| formula | symmetry | theory | result |
|---|---|---|---|
| orthorhombic Ca2CdAs2 | No. 36 | ensemble Monte Carlo (on r²SCAN's valleys corrected by HSE06) | fall of the electrons' velocity between the field of its maximum and twice that field 10 %; maximum drift velocity of electrons 1.04 10⁷ cm/s; field at which electrons reach 90% of their maximum velocity 20 kV/cm; electron mobility along the field by Monte Carlo 590 cm²/(V s); mean energy of electrons at 100 kV/cm 0.423 eV; mean velocity of electrons over their first 50 nm at 100 kV/cm 1.88 10⁷ cm/s |
| Ruddlesden-Popper Ba2SnO4 | No. 139 | ensemble Monte Carlo (on r²SCAN's valleys corrected by HSE06) | fall of the electrons' velocity between the field of its maximum and twice that field 19 %; maximum drift velocity of electrons 1.68 10⁷ cm/s; field at which electrons reach 90% of their maximum velocity 450 kV/cm; electron mobility along the field by Monte Carlo 85 cm²/(V s); mean energy of electrons at 300 kV/cm 0.082 eV; mean velocity of electrons over their first 50 nm at 300 kV/cm 1.20 10⁷ cm/s |
| InGeTe3 | P-31m | ensemble Monte Carlo (on r²SCAN's valleys corrected by HSE06) | fall of the electrons' velocity between the field of its maximum and twice that field 17 %; maximum drift velocity of electrons 0.444 10⁷ cm/s; field at which electrons reach 90% of their maximum velocity 34 kV/cm; electron mobility along the field by Monte Carlo 150 cm²/(V s); mean energy of electrons at 100 kV/cm 0.377 eV; mean velocity of electrons over their first 50 nm at 100 kV/cm 0.72 10⁷ cm/s |
| MgCdZn2Se4 | I-42m | ensemble Monte Carlo (on r²SCAN's valleys corrected by HSE06) | fall of the electrons' velocity between the field of its maximum and twice that field 31 %; maximum drift velocity of electrons 1.80 10⁷ cm/s; field at which electrons reach 90% of their maximum velocity 31 kV/cm; electron mobility along the field by Monte Carlo 620 cm²/(V s); field at the electrons' peak velocity 40 kV/cm; mean energy of electrons at 100 kV/cm 1.087 eV |